MS-PBEl gives MoNiAg2Al6 (Amm2) a density of states within about 0.2 eV of the Fermi level of 0.298 states/eV per atom.
r2SCAN+U gives NiPd3O6 (Cmmm) a mean Bader charge (Ni) of 1.38 e, a mean Bader charge (Pd) of 1.32 e and a mean Bader charge (O) of -0.89 e.
GFN1-xTB (tight binding) predicts that ordered GaP0.8Sb0.2 (R3m) has a bulk modulus of 66 GPa.
r2SCAN+U gives Sc2CrF8 (C2/m) (remark: elastically unstable) an elastic constant (C46) of -9.4 GPa.
r2SCAN predicts that ZnSnAsP (R3m) has a shear modulus of 36.2 GPa, a Young's modulus of 90.9 GPa, a Poisson ratio of 0.26, a density of 5.02 g/cm³, a hydrostatic bulk modulus of 61.8 GPa and a universal anisotropy index of 0.63.
r2SCAN+rVV10 gives La4Ir2Te (R-3m) an electrons per atom (filled shells, Te 5s) of 1.6, a band centre from the Fermi level (filled shells, Te 5s) of -11.27 eV, an electrons per atom (filled shells, Te 5p) of 4.5 and a band centre from the Fermi level (filled shells, Te 5p) of -2.93 eV.
r2SCAN gives DyCu2Si2 (I4/mmm) (remark: metallic, and in good metals electrons carry most of the heat) an electronic thermal conductivity by Wiedemann Franz at 300 K of 76 W/(m K), a bulk over shear modulus of 1.58, a longitudinal sound speed of 5.62 km/s, a transverse sound speed of 3.30 km/s, a mean sound speed of 3.65 km/s, a Debye temperature of 437 K and a minimum lattice thermal conductivity of 1.1 W/(m K).
HSE06 predicts that the V_Sn–F_O center in rutile tin dioxide (remark: F_O–v_Sn can rearrange into a lower defect) has a metastable transition level above valence band (-1/-2) of 1.71 eV and a metastable transition level below conduction band (-1/-2) of 1.13 eV.
r2SCAN+rVV10 predicts that Hf3TeCl7 (Cm) has an electron mass within layers of 1.9 m_e, an electron density of states mass of 2.3 m_e, an effective density of conduction states at 300 K of 8.9e+19 per cm³, a distance to the next conduction band of its spin of 0.24 eV, a hole mass of 8.4 m_e and a hole mass within layers of 9.7 m_e.
HISS predicts that FeCo2Ga4 (I4/mmm) (remark: doubtful: the cell isn't fully relaxed) has a calculated band gap of 0.00 eV.
r2SCAN predicts that YAlSi (P-6m2) has a net moment of 0.00 μB/atom.
r2SCAN with HSE06 band edges gives a Ga_N center in ordered Sc0.25Ga0.75N (Cm) (site 2a at 0.31 0 0.3, in the growth that favours it most) (remark: further charges may be stable) a formation energy with Fermi level at valence band top (charge +1) of 2.15 eV, a formation energy with Fermi level at valence band top (charge 0) of 4.10 eV and a formation energy with Fermi level at valence band top (charge -1) of 6.64 eV.
r2SCAN gives BaY2Zn3 (P4/mmm) a shear modulus of 25.7 GPa, a Young's modulus of 65.0 GPa, a Poisson ratio of 0.27, a density of 5.52 g/cm³, a hydrostatic bulk modulus of 46.2 GPa and a universal anisotropy index of 0.48.
r2SCAN gives the (100) surface plane of olivine-type calcium thiosilicate (outermost layer Ca, subsurface 2 S, from the bulk band edges) a surface ionization energy of 6.68 eV.
r2SCAN gives the (100) surface plane of Os4ZnGa6Si (P2) a work function of 4.70 eV.
HSE06 gives VIr2Rh (P4/mmm) a density of states within about 0.2 eV of the Fermi level of 0.338 states/eV per atom, a mean Fermi velocity of 6.665 10⁵ m/s, a shear modulus (Hill average) of 234.0 GPa, a Young's modulus (Hill average) of 572.5 GPa, an elastic constant C11 of 588.6 GPa and an elastic constant C12 of 214.2 GPa.
r2SCAN predicts that TaNb2B6 (P6/mmm) has a states at the Fermi level per eV per atom of its element (Ta 5d) of 0.59, a states at the Fermi level per eV per atom of its element (Nb 4d) of 0.83 and a states at the Fermi level per eV per atom of its element (B 2p) of 0.13.
r2SCAN gives InAl3N4 (Cm) a net moment of 0.00 μB/atom.
r2SCAN+D3(BJ) gives Pb substituting for Sb in Bi2Sb2S3 (R-3m) (1 in 8) a lattice constant a of 4.099 Å and a change in volume per atom of 0.381 %.
r2SCAN+rVV10 gives Na3Sn2Cl7 (Cmc21) a mean Bader charge (Na) of 0.89 e, a mean Bader charge (Sn) of 1.32 e and a mean Bader charge (Cl) of -0.76 e.
r2SCAN+rVV10 predicts that YCu2Te3 (C2/m) has an energy of formation of -0.69 eV/atom.
PBEsol predicts that HfNb2Zr3GeSi2 (Amm2) has a density of states within about 0.4 eV of the Fermi level of 0.535 states/eV per atom and a highest zone-centre vibration of the computed cell of 385.0 cm⁻¹.
r2SCAN predicts that MgIn2Ga9 (P4/mmm) has a plasma frequency of 8.31 eV, a rms Fermi velocity of 11.4 ×10⁵ m/s, a resistivity times mean free path of 8.54 ×10⁻¹⁶ Ω m², a lowest plasma frequency of 7.01 eV, a highest plasma frequency of 8.88 eV and a resistivity times mean free path along best axis of 7.61 ×10⁻¹⁶ Ω m².
r2SCAN gives Ti2Pd3 (Cmcm) (at 300 K) a median free path (heat carriers) of 7.0 nm, a median speed (heat carriers) of 1.9 km/s and a median lifetime (heat carriers) of 3.8 ps.
r2SCAN predicts that the (01-12) surface of Sr3(BO3)2 (R-3c) (ending in O over Sr) has an outer atoms move out from slab middle (O) of -0.10 Å.
the Bethe-Salpeter equation (on r2SCAN's bands) gives La3GaO6 (Cmc21) (gap: HSE06) a binding energy of the lowest singlet exciton by the Bethe-Salpeter equation of 0.691 eV, a height of the first bright exciton above the lowest singlet of 103 meV, a separation of the lowest singlet from the first that isn't dark of 90 meV, a total oscillator strength of the first bright exciton of 0.32 per nm³, a best-polarised oscillator strength of the first bright exciton of 1.0 per nm³ and a height of the lowest singlet exciton above the lowest triplet of 116.7 meV.
HSE06 predicts that a Sn_Be center in BeCdSn2As4 (I-4) (remark: further charges may be stable) has a transition level above valence band (+2/+1) of 0.81 eV, a transition level below conduction band (+2/+1) of 0.02 eV, a transition level above valence band (+1/0) of 0.83 eV and a transition level below conduction band (+1/0) of 0.00 eV.
r2SCAN+rVV10 with HSE06 band edges gives the Th2N2Te(101)/AlAs(110) heterojunction a valence offset (film less substrate) of 1.28 eV and a conduction offset (film less substrate) of 1.35 eV.
r2SCAN gives YMgGa (P-62m) a mean Bader basin volume (Y) of 18.2 Å³, a mean Bader basin volume (Mg) of 8.0 Å³ and a mean Bader basin volume (Ga) of 41.2 Å³.
PBEsol predicts that MgHg3RhNi (C2/m) (at 12 GPa) has a density of states within about 0.2 eV of the Fermi level of 0.405 states/eV per atom.
r2SCAN predicts that Ca2LaY (P4mm) has a nearest neighbours (La–Y) of 3.63 Å and a nearest neighbours (Ca–Ca) of 3.76 Å.
r2SCAN predicts that Sc2Ni3Pd3 (Pmmm) has a states at the Fermi level of 0.78 per eV per atom.